simple cubic barium bismuthate by DFT (PBEsol) → cell volume (5 atoms) 82.59 Å³, volume per atom 16.52 Å³
ReSb5O12(SO4)4 [R3] by r2SCAN+rVV10 → volume of the unit cell (hexagonal axes, Z = 3) 1377 Å³, volume per atom 12.08 Å³
PbCd3S4 [Pm] by DFT (PBEsol) → unit cell volume 212.5 Å³, number of atoms in the cell 8
PbB2HfSe6 [R-3] by DFT (PBEsol) → volume of the unit cell (hexagonal axes, Z = 3) 737.1 Å³
ordered In0.5Al0.5P0.5Sb0.5 [R3m] by DFT (PBE) → unit cell volume (hexagonal axes) 338.4 Å³, number of atoms in the cell 12
WMoSi4 [Cmmm] by PET-OMat-S (machine-learned potential) → volume of the conventional unit cell 163.5 Å³, number of formula units Z 2, volume per atom 13.63 Å³
wurtzite beryllium telluride by PET-OMat-S (machine-learned potential) → volume of the unit cell 90.94 Å³, number of formula units Z 2, volume per atom 22.74 Å³
Ag4CdFe2SnO8 [C2/m] by DFT (r2SCAN) → unit cell volume 435.5 Å³, number of atoms in the cell 32
ZrFeRhTl [F-43m] by MACE-MPA-0 (machine-learned potential) → cell volume V (16 atoms) 273.3 Å³, volume per atom 17.08 Å³
niobium diselenide (NbSe2) [P63/mmc] by r2SCAN+rVV10 → volume of the unit cell (6 atoms) 132.8 Å³
delta-aluminum oxyhydroxide [Pmn21] by DFT (r2SCAN) → volume of the unit cell 56.24 Å³, number of formula units Z 2, volume per atom 7.030 Å³
LuAl3 [P63/mmc] by MACE-MPA-0 (machine-learned potential) → unit-cell volume 149.5 Å³, number of formula units Z 2
Hg3As4O8 [P21/c] by r2SCAN+rVV10 → unit cell volume (Z = 2) 507.0 Å³
Sc2NbZn [P4/mmm] by DFT (PBEsol) → unit cell volume (Z = 1) 75.35 Å³
AgSbS2 [Pnma] by DFT (r2SCAN) → cell volume (16 atoms) 381.1 Å³
aluminum iodide (AlI3) [P21/c] by SCAN → unit cell volume (16 atoms) 703.8 Å³
geikielite (magnesium titanate) by WC → volume of the conventional unit cell (hexagonal axes) 309.9 Å³, number of atoms in the cell 30
(P4S3)(NH3) [P21/m] by r2SCAN+D4 → volume of the unit cell (22 atoms) 411.2 Å³
zinc metagermanate (ZnGeO3) [P-1] by hybrid DFT (HSE06) → cell volume V (Z = 2) 139.7 Å³, volume per atom 13.97 Å³
V4Rh [C2/m] by SevenNet-l3i5 (machine-learned potential) → unit cell volume 135.7 Å³, number of atoms in the cell 10
silver chromium disulfide (AgCrS2) [R3m] by DFT (PBEsol) → cell volume V (hexagonal axes) 209.1 Å³, number of formula units Z 3
NaSrCdF6 [P312] by DFT (r2SCAN) → unit cell volume (9 atoms) 145.1 Å³
Ba3PbV2O8 [Amm2] by MACE-MPA-0 (machine-learned potential) → volume of the conventional unit cell 436.3 Å³, number of formula units Z 2
GaNbC2 [P63mc] by PET-OMat-S+D3(BJ) (machine-learned potential) → volume of the conventional unit cell 108.1 Å³, number of atoms in the cell 8, volume per atom 13.51 Å³
C15 YIr2 [Fd-3m] by DFT (r2SCAN) → unit-cell volume 428.5 Å³, number of formula units Z 8
Ti5FeTe2 [I4/mcm] by DFT (PBE) → unit cell volume 561.0 Å³, number of formula units Z 4
WMoIrPt [Pmmm] by r2SCAN+rVV10 → unit cell volume 59.49 Å³, number of atoms in the cell 4
LiMn2F7 [C2/c] by r2SCAN+U → cell volume (Z = 4) 457.2 Å³
PdPtHg2 [Cmcm] by DFT (r2SCAN) → volume of the conventional unit cell 293.8 Å³, number of atoms in the cell 16
HfSnSi2O8 [Immm] by PBEsol+U → unit cell volume (Z = 2) 241.0 Å³
BeZn2Te3 [Cmc21] by DFT (LDA) → cell volume 595.0 Å³, number of formula units Z 4
DyAg2In [Fm-3m] by DFT (r2SCAN) → unit cell volume (Z = 4) 332.8 Å³, volume per atom 20.80 Å³